Simulation summary

| Formula | Space group | Method | Remark | Result |
|---|---|---|---|---|
| indium gallium antimonide InGa2Sb3 | I-4m2, tetragonal | PBE | - | cell volume 389.4 Å³; number of formula units Z 2; volume per atom 32.45 Å³ |
| In2NAs | P3m1, trigonal | HSE06 | - | cell volume 256.2 Å³; number of atoms in the cell 12 |
| AgAl intermetallic | R-3m, rhombohedral | r2SCAN | - | cell volume (hexagonal axes) 98.55 Å³; number of formula units Z 3 |
| radium telluride RaTe2 | C2/c, monoclinic | r2SCAN | - | cell volume (12 atoms) 534.8 Å³ |
| Pd2Pt3Ni3 intermetallic | Pmmm, orthorhombic | EAM (force field) | - | cell volume (8 atoms) 106.4 Å³ |
| CoPdNi4 | P4mm | HSE06 | doubtful: the cell isn't fully relaxed | cell volume 74.10 Å³; number of formula units Z 1 |
| CrRh2O4 | I41/amd | r²SCAN+U | - | cell volume (28 atoms) 308.8 Å³ |
| Rh4Cu15Au intermetallic | P4/mmm, tetragonal | r2SCAN | - | cell volume 246.2 Å³; number of formula units Z 1 |
| BeFe2(SO4)F4 | Amm2, orthorhombic | r²SCAN+U | - | cell volume (Z = 2) 277.9 Å³ |
| zirconium carbide Zr3C | P6322, hexagonal | SevenNet-0 (machine-learned potential) | - | cell volume (Z = 2) 153.4 Å³ |
| GeIn | Pm-3m, cubic | PBE | - | cell volume 46.41 Å³; number of formula units Z 1; volume per atom 23.20 Å³ |
| Mg2Ni3P | R-3m | PBEsol | - | cell volume (hexagonal axes, 18 atoms) 225.5 Å³ |
| Sn4Pb4C5Ge3 | P3m1 | rev-vdW-DF2 | - | cell volume (Z = 1) 349.3 Å³ |
| chromium zirconium titanium oxide CrZrTiO6 | P42nm, tetragonal | r²SCAN+U | - | cell volume (18 atoms) 196.0 Å³ |
| ordered Mg0.75Cd0.25Te0.25S0.75 | R3m, rhombohedral | PBEsol | - | cell volume (hexagonal axes, 24 atoms) 609.4 Å³ |
| CuO | C2/c | r²SCAN+U | - | cell volume 170.1 Å³; number of atoms in the cell 16 |
| copper gallium iodide CuGaI4 | I-4, tetragonal | HSEsol | - | cell volume (12 atoms) 434.9 Å³; volume per atom 36.24 Å³ |
| SrAgMnTe3 | P21/m | r²SCAN+rVV10 | - | cell volume 332.6 Å³; number of formula units Z 2 |
| Cd2Mg3S2Te3 | R3m, rhombohedral | r²SCAN+rVV10 | - | cell volume (hexagonal axes) 887.9 Å³; number of formula units Z 3 |
| TaMnCoIr | Pmmm | r2SCAN | - | cell volume (Z = 1) 57.92 Å³ |
| MoGa2 intermetallic | P6222, hexagonal | PET-OMat-S (machine-learned potential) | - | cell volume 324.7 Å³; number of atoms in the cell 18 |
| NbP2 | C2/m | PBEsol | - | cell volume 187.4 Å³; number of atoms in the cell 12; volume per atom 15.62 Å³ |
| palmierite-type Ba3Nb2O8 | - | SevenNet-l3i5 (machine-learned potential) | - | cell volume (hexagonal axes, 39 atoms) 709.6 Å³ |
| NaSbF6 | Fm-3m | r2SCAN | - | cell volume (Z = 4) 578.6 Å³; volume per atom 18.08 Å³ |